Calculated properties

Formula	Symmetry	Functional	Remark	Result
Au2Cu3NiSn2	Pm	MACE-MPA-0 (machine-learned potential)	-	volume of the unit cell (Z = 1) 127.0 Å³
Ag2HgSnTe2S2	C2	r²SCAN+rVV10	-	volume of the unit cell (Z = 2) 453.8 Å³
Ho2Ti2O7 pyrochlore	-	r2SCAN	-	volume of the unit cell (Z = 8) 1016 Å³
Sr2Zn4AlSn3	P-4m2	r2SCAN	-	volume of the unit cell 231.6 Å³; number of atoms in the cell 10; volume per atom 23.16 Å³
LiSrAs	P63/mmc	WC	-	volume of the unit cell (6 atoms) 139.7 Å³
BaVMnP2	F222	MACE-MPA-0 (machine-learned potential)	not the ground state	volume of the unit cell (Z = 12) 1198 Å³
Lu2AlAs3	P-6m2	PET-OMat-S (machine-learned potential)	-	volume of the unit cell (6 atoms) 133.4 Å³
Li2PbO2	C2/c	PBE	-	volume of the unit cell (20 atoms) 301.4 Å³
Y5Zn	C2/m	r2SCAN	-	volume of the unit cell (12 atoms) 360.0 Å³
RuTaO4	Cmmm	r2SCAN	-	volume of the unit cell (Z = 2) 135.6 Å³
AgCd2Ga	R3m	r²SCAN+SOC	-	volume of the unit cell (hexagonal axes, 12 atoms) 232.5 Å³
KAlS4	P-1	r²SCAN+rVV10	-	volume of the unit cell (12 atoms) 301.0 Å³; volume per atom 25.08 Å³